Computed values

At the DFT (r2SCAN) level, La$_2$YRuO$_6$ (P2$_1$/c, monoclinic) shows an E$_f$ of -3.04 eV atom⁻¹.
At the B3LYP level, LaTlSeTe (P-6m2) shows an average volume per atom of 37.5 Å3/atom.
At the DFT (r2SCAN) level, LaGa$_3$(BO$_3$)$_4$ (R32, rhombohedral) shows a maximum phonon frequency of 1446 cm⁻¹, a highest zone-centre LO frequency of 1446 cm⁻¹, a first moment of the normalized phonon density of states of 533 cm⁻¹, a Debye temperature from the mean phonon frequency of 1023 K, a largest phonon band gap of 165 cm⁻¹ and a vibrational energy at 0 K of 99.1 meV/atom.
According to r2SCAN+rVV10, C7H6CuMo2N4O7 (P-1) has an energy above hull (E$_{hull}$) of 199 meV/atom, a cohesive energy of the solid of 5.23 eV atom⁻¹ and a volumetric mass density of 3.13 g/cm³.
At the hybrid DFT (HSE06) level, PbCuIrO$_5$ (C2/c, monoclinic) shows a size of the largest magnetic moment inside any copper atomic sphere of 0.70 Bohr magnetons and a size of the largest magnetic moment inside any iridium atomic sphere of 0.69 Bohr magnetons.
According to HSEsol, La2Ti2O7 (P21) has a calculated minimum direct energy gap of 4.51 eV. In the lab, La2Ti2O7 (P21) shows an optical gap of 4.0 eV.
According to DFT (r2SCAN), InCr$_2$Se$_4$ (Fd$\bar{3}$m, cubic) has an In 5s contribution to N(E$_F$) in states per eV per In atom of 0.10, an In 5p contribution to N(E$_F$) in states per eV per In atom of 0.17, a Cr 3d contribution to N(E$_F$) in states per eV per Cr atom of 0.55 and a Se 4p contribution to N(E$_F$) in states per eV per Se atom of 0.15.
According to hybrid DFT (HSE06), IrPTe (Pca2$_1$, orthorhombic) has a calculated minimum direct band gap of 2.097 eV.